LaRhGe3 in I4mm | ab initio molecular dynamics (r2SCAN, at a learned potential's melting point) | AIMD enthalpy change on melting 165.5 kJ/mol | ΔV_fus/V_solid 10.3 % | solid-phase volume V_s at the calculated T_m (AIMD) 20.88 A^3/atom | ρ_liq at the calculated T_m (AIMD) 6.63 g/cm³ | mean atomic D_liq at the calculated T_m (ab initio MD) 2.1 10⁻⁵ cm²/s | AIMD density of states at the Fermi level of the liquid at the calculated melting point 0.52 per eV and atom
TbCuSi2 in Cmcm | ab initio molecular dynamics (r2SCAN, at a learned potential's melting point) | AIMD enthalpy change on melting 142.0 kJ/mol | ΔV_fus/V_solid 10.0 % | solid-phase volume V_s at the calculated T_m (AIMD) 18.20 A^3/atom | ρ_liq at the calculated T_m (AIMD) 5.78 g/cm³ | mean atomic D_liq at the calculated T_m (ab initio MD) 2.3 10⁻⁵ cm²/s | AIMD density of states at the Fermi level of the liquid at the calculated melting point 0.43 per eV and atom